First-principles data

Within r²SCAN, the (001) Pt₂Si₂Sm surface [#129] (outermost layer Si, subsurface 2 Pt) is found to have a work function of 4.64 eV.

AgMg₃Y [#11] was studied in r²SCAN, where its density equals 3.83 g/cm³.

Within r²SCAN, the (101) MoSi₃Tc₄ surface [#140] is found to have a surface energy of 2.17 J/m2.

the (21-30) h-InMnO₃ surface [#185] (outermost layer Mn0.5O (out of InMnO3), subsurface half a layer of O, Mn0.5InO (out of MnInO), half a layer of O and InMnO3, from the bulk band edges) was studied in r²SCAN+U, where its surface electron affinity equals 4.42 eV.